Experimentally, Ga on GaAs has a Schottky barrier for electrons of 1.06 eV (film, 2e+16 carriers per cm³, n-type, As-stabilized MBE surface, C-V) and a Schottky barrier for holes of 0.56 eV (single crystal, (110) face, in situ cleaved, p-type, UPS). r2SCAN with HSE06 band edges predicts that Ga/GaAs(110) (remark: this method failed a lab check: a barrier's change between two contacts on one III–V crystal; this method failed a lab check: a barrier's change between two nitrides or other such compounds on Si or Ge) has an electron barrier height of 0.86 eV and a hole barrier height of 0.37 eV.
r2SCAN gives Al-site Ga (next to 10 Al and 2 Ni) in orthorhombic NiAl3 (Pmmm, #47) (1/24 substitution) a DOS near E_F (about ±0.4 eV) of 0.355 states/eV per atom.
DD-RSH-CAM gives a vacant F site in triclinic RbSbBrF3 (P-1, #2) (Wyck. 2i, x/a = 0.22, y/b = 0.26, z/c = 0.7) a charge-state transition level (+/0) referenced to the VBM of 3.67 eV, a charge-state transition level (+/0) under the CBM of 2.82 eV, a charge-state transition level (0/-) referenced to the VBM of 4.09 eV and a charge-state transition level (0/-) under the CBM of 2.40 eV.
r2SCAN gives LaCoSi2 (R-3m) a size of the Co NMR quadrupolar coupling C_Q of 16.2 MHz, a highest zero-field quadrupole resonance frequency of the Co nuclei of 3.47 MHz, an electric field gradient V_zz at Si of 1.25 ×10²¹ V/m² and a (V_xx − V_yy)/V_zz at the Si site of 0.00.
r2SCAN+rVV10 predicts that the W(100)/single-layer SnS contact (remark: the sheet didn't stay whole) has a work of separation without relaxation of 4.847 J/m^2, a contact work function of 4.204 eV and an E_vac(with sheet) − E_vac(without sheet) of -0.016 eV.
r2SCAN+rVV10 predicts that Pd(111)/Ca-terminated CaZrO3(010) (orthorhombic perovskite type) (remark: this method failed a lab check: a work of adhesion's change between two substrates) has a work of separation (WoS) of 1.31 J/m^2, an adhesion work (no more than twice the surface energy of the metal) of 1.31 J/m^2 and a contact angle θ of 108 deg.
r2SCAN with HSE06 band edges predicts that a vacant Bi site in monoclinic BiMgVO5 (P2_1/c, #14) (remark: further charges may be stable) has a zero-phonon energy for electron capture at a centre of charge -2 of 2.52 eV, a relaxation energy E_rel (electron capture, initial charge -2) of 0.92 eV, a ⟨ħω⟩ (e⁻ capture, initial q = -2) of 52 meV, a lower bound to the Huang-Rhys S factor for electron capture at a centre in charge state -2 of 17.8, a classical energy barrier to non-radiative electron capture by the defect in charge state -2 of 0.70 eV and a luminescence band maximum for radiative capture of an electron by the defect with charge -2 of 1.60 eV.
r2SCAN gives the (10-11) surface plane of hexagonal Au2Al2Sn (P6_3/mmc, #194) (Au termination above Al) an E_vac − E_F of 4.3 eV.
r2SCAN predicts that trigonal Y3PdAg2 (P-3m1, #164) has a calculated VBM–CBM gap of 0.0 eV.
r2SCAN predicts that C on Si's site next to C on Si's site in beta-Si3N4 (P63/m) has an E_b (C_{Si}⁰ + C_{Si}⁺ -> (C_{Si}–C_{Si})⁺, positive if bound) of 0.72 eV, an E_b (C_{Si}⁰ + C_{Si}⁰ -> (C_{Si}–C_{Si})⁰, positive if bound) of 0.04 eV and an E_b (C_{Si}²⁻ + C_{Si}⁰ -> (C_{Si}–C_{Si})²⁻, positive if bound) of 1.99 eV.
r2SCAN+rVV10 predicts that Na3Y3PuSe8 (R-3m) has an average atomic basin volume of sodium from Bader analysis of 9.5 Å^3, an average atomic basin volume of yttrium from Bader analysis of 15.1 Å^3, an average atomic basin volume of plutonium from Bader analysis of 19.8 Å^3 and an average atomic basin volume of selenium from Bader analysis of 38.3 Å^3.
r2SCAN+U shifted to the HSE06 gap predicts that monoclinic FeAs3O9 (Cc, #9) has a refractive index at 589 nm for light polarized along b of 1.82, a refractive index at 589 nm at 60° to the c axis of 1.84 and a refractive index at 589 nm in a direction 23° from the a axis of 1.85.